Simulation summary

crystal & symmetry & theory & result & measured \\
\hline
tetragonal SnCo$_2$Zr & I4/mmm, tetragonal & PBEsol+DMFT & electronic specific heat coefficient C$_{el}$/T 28.600 mJ/(mol K²) & - \\
orthorhombic Mn$_3$MoV$_2$B$_4$ & Amm2, orthorhombic & r²SCAN & energy above the convex hull 34 meV/atom; cohesive energy E$_c$ 5.49 eV per atom; density of states at the Fermi energy 0.39 per eV per atom; unrenormalized Sommerfeld coefficient γ$_0$ 9.2 mJ/(mol K²); theoretical density 6.93 g/cm³ & - \\
orthorhombic SnTi$_3$ & - & PBEsol+DMFT & electronic specific heat coefficient C$_{el}$/T 10.540 mJ/(mol K²) & - \\
tetragonal Ti$_2$ZrScP$_2$ & I4mm, tetragonal & r²SCAN & energy above the convex hull 8 meV/atom; cohesive energy E$_c$ 5.57 eV per atom; density of states at the Fermi energy 0.57 per eV per atom; unrenormalized Sommerfeld coefficient γ$_0$ 8.04 mJ/(mol K²); theoretical density 4.91 g/cm³ & - \\
cubic ruthenium oxide (RuO2) & Pa$\bar{3}$, cubic & r²SCAN & C$_v$(50 K) 2.7 J/(mol K); C$_v$(100 K) 13.5 J/(mol K); C$_v$(200 K) 37.5 J/(mol K); C$_v$(298 K) 52.5 J/(mol K); C$_v$(600 K) 68.1 J/(mol K); C$_v$(1000 K) 72.3 J/(mol K) & RuO2 (P42/mnm): heat capacity = 56.5 J/(mol K) (298 K) \\
Ca3TaO6 & R-3 & r²SCAN & energy above the convex hull 93 meV/atom; cohesive energy E$_c$ 6.18 eV per atom; density of states at the Fermi energy 0.75 per eV per atom; unrenormalized Sommerfeld coefficient γ$_0$ 17.7 mJ/(mol K²); theoretical density 4.60 g/cm³; formation enthalpy with spin-orbit coupling -3.059 eV per atom & - \\
cubic ordered Cd$_{0.25}$Zn$_{0.75}$Se & P$\bar{4}$3m, cubic & r²SCAN & volume V at T = 300 K 24.37 A^3/atom; crystal density (300 K) 5.32 g/cm³; bulk modulus K$_0$ in the static approximation 61 GPa; volumetric elastic modulus at 0 K 60 GPa; volumetric elastic modulus at 300 K 60 GPa; C$_p$(300 K) 47.8 J/(mol K) & - \\
orthorhombic cobalt digermanide (CoGe2) & Cmce, orthorhombic & r²SCAN & C$_p$(300 K) 72.3 J/(mol K); gravimetric heat capacity (T = 300 K) 0.354 J/(g K); electronic heat capacity 0.9 J/(mol K) & - \\